formula & space group & method & lowest zone-centre optic mode frequency (negative when imaginary) [cm^-1] \\
\hline
NaAg$_{2}$ & Fd$\bar{3}$m, cubic & LDA & 64.67 \\